Calculated properties

[DFT-r2SCAN] Nb4B7 [P-6m2]: cell volume (Z = 1) = 108.5 Å³, volume per atom = 9.860 Å³
[DFT-PBEsol] Li2Fe3Pd3Al8 [Pm-3m]: cell volume (16 atoms) = 207.0 Å³, volume per atom = 12.94 Å³
[DFT-r2SCAN] Y2Pt4InGa3 [P-4m2, no. 115]: cell volume = 189.5 Å³, number of formula units Z = 1
[PET-OMAD-S (machine-learned potential)] Tl2SnHg2Te4 [C2/m, no. 12]: cell volume = 563.9 Å³, number of formula units Z = 2, volume per atom = 31.33 Å³